Calculated properties

- Mg₄HfSiO₈ [F4̄3m]: DFT (r2SCAN) conventional cell volume 586.5 Å³, number of atoms in the cell 56
- In₃GaSe₂S₂ [Pm]: PET-OMat-S+D3(BJ) (machine-learned potential) conventional cell volume (8 atoms) 211.8 Å³, volume per atom 26.48 Å³
- GeSi3 [R3m]: DFT (r2SCAN) conventional cell volume (hexagonal axes, 12 atoms) 248.3 Å³
- InGaAl₂Sb₄ [P4̄m2]: PET-OMAD-S+D3(BJ) (machine-learned potential) conventional cell volume 233.7 Å³, number of formula units Z 1, volume per atom 29.22 Å³
- BaVSn₂F₈ [P1̄]: DFT (PBEsol) conventional cell volume (12 atoms) 191.2 Å³, volume per atom 15.93 Å³
- cubic zinc(II) selenide: revTPSS conventional cell volume 183.1 Å³, number of formula units Z 4
- Ba2PdCu [P63/mmc]: vdW-DF3-opt2 conventional cell volume 283.6 Å³, number of formula units Z 2
- Nb5Si [Cmmm]: DFT (r2SCAN) conventional cell volume (12 atoms) 206.5 Å³
- Fe₂Ru₃IrSn₂ [Pn3̄m]: DFT (r2SCAN) conventional cell volume 238.6 Å³, number of atoms in the cell 16
- La4Pt2Au [I41/amd]: DFT (r2SCAN) conventional cell volume (28 atoms) 861.6 Å³
- L12 Cu₃Ag: AM05 conventional cell volume 50.77 Å³, number of atoms in the cell 4
- Be₄Al₅V₃O₁₆ [Pm]: r2SCAN+U conventional cell volume (Z = 1) 242.5 Å³